DFT results

Within r²SCAN+U, Co5F14 (space group P-1) is found to have a unit-cell volume (19 atoms) of 228.4 Å³. RbCs2TeH (space group P4/mmm) was studied in HSE06, where its unit-cell volume equals 199.5 Å³, its number of atoms in the cell equals 5 and its volume per atom equals 39.90 Å³. Al5P4Sb (space group R3m) was studied in PBEsol, where its volume of the unit cell (hexagonal axes) equals 659.5 Å³ and its number of formula units Z equals 3. Hf4SnC2Se (space group P-6m2) was studied in vdW-DF, where its unit-cell volume (8 atoms) equals 139.6 Å³.